First-principles data

[r2SCAN meta-GGA] LiYCdAs2 in P3m1: volume of the unit cell = 110.4 Å³, number of formula units Z = 1
[r2SCAN meta-GGA] hexagonal CoBeB in P-62m, No. 189: volume of the unit cell = 69.48 Å³, number of formula units Z = 3
[GGA-PBEsol] tetragonal K2PtH4 in P4_2/mnm, No. 136: volume of the unit cell = 247.9 Å³, number of atoms in the cell = 14, volume per atom = 17.70 Å³
[PET-OMAD-S (machine-learned potential)] cubic Li2PdGa in F-43m, No. 216: volume of the unit cell = 217.3 Å³, number of atoms in the cell = 16
[PET-OMat-S (machine-learned potential)] trigonal Cs2CaCdI6 in P-3m1, No. 164: volume of the unit cell = 473.1 Å³, number of formula units Z = 1
[GGA-PBEsol] tetragonal InAlSb2 in P-4m2, No. 115: volume of the unit cell = 127.3 Å³, number of formula units Z = 1
[vdW-DF-C09] rhombohedral HgPb2Sn2Te5 in R3m, No. 160: volume of the unit cell (hexagonal axes) = 959.3 Å³, number of formula units Z = 3
[rev-vdW-DF2] orthorhombic CaZr2O2N2 in Cmc2_1, No. 36: volume of the unit cell (28 atoms) = 358.1 Å³, volume per atom = 12.79 Å³
[optB86b-vdW] orthorhombic KAuSe in Cmcm, No. 63: volume of the unit cell = 349.2 Å³, number of atoms in the cell = 12
[PW91] monoclinic Zn2SnSiN4 in Pc, No. 7: volume of the unit cell = 195.1 Å³, number of formula units Z = 2, volume per atom = 12.19 Å³
[r2SCAN meta-GGA] trigonal Ba4Ir3Ga in P-3m1, No. 164: volume of the unit cell (Z = 1) = 244.5 Å³, volume per atom = 30.56 Å³
[r2SCAN+rVV10] trigonal YMgCuAs2 in P3m1, No. 156: volume of the unit cell = 101.7 Å³, number of formula units Z = 1, volume per atom = 20.34 Å³